Calculated properties

When the F_O defect in orthorhombic F2Mg2O3Se (space group Pnma) (crystallographic site 4c, frac. coords. [0.16, 0.25, 0.1]) is calculated with DD-RSH-CAM, the E(+1/0) - E_VBM is 3.56 eV, the E_CBM - E(+1/0) is 5.57 eV, the E(0/-1) - E_VBM is 5.67 eV and the E_CBM - E(0/-1) is 3.46 eV.
When N on Te's site in Pr2O2Te (space group I4/mmm) is calculated with r2SCAN with HSE06 band edges (remark: 4f levels left out), the E(+1/0) - E_VBM is 1.59 eV and the E_CBM - E(+1/0) is 0.77 eV.
When the V_As defect in cubic ordered GaSb0.125As0.875 (space group F-43m) (Wyckoff position 24g (0.0, 0.25, 0.25)) is calculated with r2SCAN with HSE06 band edges (remark: further charges may be stable), the E(+1/0) - E_VBM is 0.91 eV and the E_CBM - E(+1/0) is 0.01 eV.
When O vacancy in monoclinic HfO2 (space group P21/c) (site 4e at 0.43 0.17 0.66) is calculated with DD-RSH-CAM (remark: further charges may be stable), the E(-1/-2) - E_VBM is 6.35 eV and the E_CBM - E(-1/-2) is 0.52 eV.
We ran DD-RSH-CAM on the Cu_i defect in triclinic F7PSn (space group P1) (remark: further charges may be stable) and found that its E(+3/+2) - E_VBM is 1.62 eV, its E_CBM - E(+3/+2) is 6.79 eV, its E(+2/+1) - E_VBM is 3.91 eV, its E_CBM - E(+2/+1) is 4.49 eV, its E(+1/-1) - E_VBM is 5.49 eV and its E_CBM - E(+1/-1) is 2.91 eV.
When Cl on Se's site in Si2Se (space group Cmcm) is calculated with r2SCAN+rVV10 with HSE06 band edges, the E(+1/0) - E_VBM is 0.10 eV and the E_CBM - E(+1/0) is 0.40 eV.
When Se on Cl's site in Be2Te7Cl6 (space group Pnnm) (site 8h at 0.14 0.15 0.15) is calculated with HSE06, the E(+1/0) - E_VBM is 0.41 eV, the E_CBM - E(+1/0) is 1.39 eV, the E(0/-1) - E_VBM is 0.47 eV and the E_CBM - E(0/-1) is 1.33 eV.
When the Sn_i defect in monoclinic Se6Sn2Te (space group C2/m) is calculated with r2SCAN+rVV10 with HSE06 band edges, the E(+2/+1) - E_VBM is 0.57 eV, the E_CBM - E(+2/+1) is 0.03 eV, the E(+1/0) - E_VBM is 0.58 eV and the E_CBM - E(+1/0) is 0.01 eV.
When the In_Zn defect in tetragonal Cs3H5Zn (space group I4/mcm) is calculated with HSE06 (remark: further charges may be stable), the E(+1/-1) - E_VBM is 2.76 eV and the E_CBM - E(+1/-1) is 0.94 eV.
We ran r2SCAN with HSE06 band edges on S on O's site in As2O5 (space group P41212) (site 8b at 0.02 0.76 0.67) and found that its E(+1/0) - E_VBM is 1.28 eV and its E_CBM - E(+1/0) is 2.41 eV.
When the Al_Sn defect in stannite Ag2CdS4Sn is calculated with r2SCAN+rVV10 with HSE06 band edges, the E(0/-1) - E_VBM is 0.09 eV and the E_CBM - E(0/-1) is 1.22 eV.
We ran DD-RSH-CAM on As on S's site in ZrS3 (space group Cmcm) (site 8g at 0.2 0.91 0.25) and found that its E(+3/+2) - E_VBM is 0.41 eV, its E_CBM - E(+3/+2) is 1.70 eV, its E(+2/+1) - E_VBM is 0.52 eV, its E_CBM - E(+2/+1) is 1.58 eV, its E(+1/0) - E_VBM is 0.98 eV and its E_CBM - E(+1/0) is 1.12 eV.
When the Si_Al defect in trigonal Al2Mg2Se5 (space group P-3m1) is calculated with HSE06, the E(+1/-1) - E_VBM is 1.22 eV and the E_CBM - E(+1/-1) is 0.91 eV.
We ran r2SCAN with HSE06 band edges on the Be_B defect in rhombohedral B2BaO7Sb2 (space group R32) (remark: further charges may be stable) and found that its E(0/-1) - E_VBM is 0.78 eV and its E_CBM - E(0/-1) is 2.81 eV.
When a vanadium-on-aluminum substitution in tetragonal AgAl3As2Se2 (space group P-4m2) (Wyckoff position 2f (0.5, 0.5, 0.26)) is calculated with HSE06, the E(0/-1) - E_VBM is 1.21 eV and the E_CBM - E(0/-1) is 0.85 eV.
We ran HSE06 on Al on Sn's site in TiSn3O8 (space group Immm) (site 2b at 0 0.5 0.5) and found that its E(+1/0) - E_VBM is 0.39 eV, its E_CBM - E(+1/0) is 3.39 eV, its E(0/-1) - E_VBM is 0.62 eV and its E_CBM - E(0/-1) is 3.16 eV.